Computed values

Crystal	Space group	Method	Remark	Result
K₄MnNp₃O₁₂	Im3̄m	r2SCAN meta-GGA	-	unit cell volume (40 atoms) 595.2 Å³
Li₄Mg₄As₃P	P4̄3m	MACE-MPA-0 (machine-learned potential)	-	unit cell volume 234.3 Å³; number of formula units Z 1
ErLa₂O₄Cl	P4/mmm	SevenNet-l3i5 (machine-learned potential)	not the ground state	unit cell volume (8 atoms) 149.1 Å³; volume per atom 18.64 Å³
HfTaNb₂P₃S	P3m1	r2SCAN meta-GGA	-	unit cell volume 130.3 Å³; number of formula units Z 1
PbSiAs2	P3m1	DFT (PBEsol)	-	unit cell volume 106.7 Å³; number of formula units Z 1; volume per atom 26.68 Å³
K₂Pb₂Ge₂O₇	P3̄	r2SCAN+rVV10	-	unit cell volume (Z = 1) 223.9 Å³
HfGeSi₄N₈	R3m	TPSS	-	unit cell volume (hexagonal axes, Z = 3) 400.2 Å³
WSn₃S₄Se₄	Pm	r2SCAN+rVV10	-	unit cell volume (12 atoms) 291.4 Å³
TaSnSi₄CGe₅	R3	DFT (PBEsol)	-	unit cell volume (hexagonal axes) 685.7 Å³; number of atoms in the cell 36; volume per atom 19.05 Å³
TaMo3	Cmmm	LAK	-	unit cell volume (Z = 2) 135.3 Å³; volume per atom 16.91 Å³
lithium orthoplumbate (Li₄PbO₄)	Cmcm	DFT (PBEsol)	-	unit cell volume (Z = 4) 392.7 Å³
cobalt antimonate (CoSb₂O₆)	P3̄1m	PET-OMat-S (machine-learned potential)	-	unit cell volume (9 atoms) 108.9 Å³
Rb2SiAs2	Ibam	r2SCAN+rVV10	-	unit cell volume (Z = 4) 634.8 Å³
SrAuSb	P6̄m2	r2SCAN+rVV10	-	unit cell volume (Z = 1) 84.42 Å³
ScB₃N₄	P4̄3m	DFT (PBEsol)	-	unit cell volume (8 atoms) 61.93 Å³
Sc₃NiGa₃Ge₂	P6̄2m	SevenNet-0 (machine-learned potential)	-	unit cell volume 151.8 Å³; number of atoms in the cell 9
cubic potassium hexabromotellurate	-	PET-MAD-S 1.6 (machine-learned potential)	-	unit cell volume (36 atoms) 1240 Å³
Ta₆Te	C2/c	HISS	-	unit cell volume (Z = 4) 542.5 Å³
WSSe	P3̄m1	GFN1-xTB (tight binding)	-	unit cell volume (Z = 2) 107.6 Å³
Ba₄Sn₂SeS₇	P1	DFT (PBEsol)	-	unit cell volume 410.7 Å³; number of atoms in the cell 14; volume per atom 29.34 Å³
Sc₆Ni₂Si	Immm	r2SCAN meta-GGA	-	unit cell volume (Z = 4) 695.5 Å³; volume per atom 19.32 Å³
Sb₂STe₂	R3m	SevenNet-l3i5+D3(BJ) (machine-learned potential)	-	unit cell volume (hexagonal axes, 15 atoms) 420.8 Å³; volume per atom 28.05 Å³
Zn2GeO4	I-42d	DFT (PBEsol)	-	unit cell volume (28 atoms) 336.6 Å³
niobium dioxide (NbO₂)	Fmm2	LDA+U	-	unit cell volume (12 atoms) 145.7 Å³